Simulation summary

crystal	symmetry	functional	field gradient Vzz (Li) [×10²¹ V/m²]	field gradient's asymmetry (Li)	quadrupole coupling size (Li) [MHz]	highest NQR line (Li) [MHz]
Li<sub>2</sub>Nd<sub>2</sub>Ge<sub>3</sub>	Cmcm	DFT (r2SCAN)	-0.06	0.48	0.059	0.031